Calculated properties

* Si₃N₂P₂ in P2₁/m: DFT (PBEsol) unit-cell volume (Z = 2) 199.8 Å³
* YGaN₂ in P3m1: DFT (PBE) unit-cell volume (4 atoms) 60.53 Å³, volume per atom 15.13 Å³
* Cr₃Si₄O₁₂ in P2₁: r2SCAN+U+rVV10 unit-cell volume (38 atoms) 409.6 Å³, volume per atom 10.78 Å³
* TmIn3 in Pm-3m: DFT (r2SCAN) unit-cell volume 95.76 Å³, number of atoms in the cell 4, volume per atom 23.94 Å³
* InSb-IV in Cmcm: r2SCAN-L (remark: doubtful: it relaxed to a cell whose proportions differ from the given one's by over 8%) unit-cell volume 696.8 Å³, number of atoms in the cell 24, volume per atom 29.03 Å³
* CoRh₂Ni₃Al₆ in Pmm2: AM05 unit-cell volume 146.5 Å³, number of formula units Z 1, volume per atom 12.21 Å³
* Cd₂ZrN₂ in P-3m1: DFT (LDA) unit-cell volume 70.70 Å³, number of formula units Z 1
* BeZnPb₂Sb₃P in P1: PET-OMat-S (machine-learned potential) unit-cell volume (8 atoms) 235.4 Å³, volume per atom 29.42 Å³
* Ni₄ZnO₅ in Immm: rigid-ion Morse (force field) (remark: not the ground state) unit-cell volume (Z = 2) 183.3 Å³
* FeAs2 in Pnnm: MACE-MPA-0 (machine-learned potential) unit-cell volume (Z = 2) 89.32 Å³, volume per atom 14.89 Å³
* body-centered tetragonal ZnO: SevenNet-0+D3(BJ) (machine-learned potential) unit-cell volume 101.6 Å³, number of atoms in the cell 8
* KSeO2Br in P21/m: hybrid DFT (HSE06) unit-cell volume (Z = 2) 268.0 Å³, volume per atom 26.80 Å³
* RuGa2 in Fddd: DFT (r2SCAN) unit-cell volume 336.2 Å³, number of atoms in the cell 24
* Y₄NiPd₃As₄ in Pm: DFT (r2SCAN) unit-cell volume 225.7 Å³, number of atoms in the cell 12
* ThCr2Si2-type BaNi₂As₂: SevenNet-0 (machine-learned potential) unit-cell volume (Z = 2) 203.9 Å³
* SbTaO4 in Pnc2: DFT (r2SCAN) unit-cell volume 161.8 Å³, number of atoms in the cell 12, volume per atom 13.48 Å³